Simulation summary

formula & symmetry & theory & remark & result \\
\hline
RbAu(IO$_{3}$)$_{4}$ & #5 & DFT (r2SCAN) & signs depend on the cell's orientation & piezoelectric charge coefficient d14 10.2 pC/N; piezoelectric charge coefficient d16 -21.3 pC/N; piezoelectric charge coefficient d21 -4.7 pC/N; piezoelectric charge coefficient d22 -4.4 pC/N; piezoelectric charge coefficient d23 -7.0 pC/N; piezoelectric charge coefficient d25 1.0 pC/N \\
Mn$_{3}$TeO$_{8}$ & #1 & r2SCAN+U and HSE06 & signs depend on the cell's orientation & piezoelectric charge coefficient d11 0.5 pC/N; piezoelectric charge coefficient d12 0.2 pC/N; piezoelectric charge coefficient d13 0.0 pC/N; piezoelectric charge coefficient d14 0.0 pC/N; piezoelectric charge coefficient d15 1.4 pC/N; piezoelectric charge coefficient d16 1.0 pC/N \\
ordered Mg$_{0.5}$Zn$_{0.5}$Te & #160 & r2SCAN+rVV10 and r2SCAN & signs depend on the cell's orientation & piezoelectric charge coefficient d15 -3.2 pC/N; piezoelectric charge coefficient d22 0.0 pC/N; piezoelectric charge coefficient d31 -0.6 pC/N; piezoelectric charge coefficient d33 0.9 pC/N \\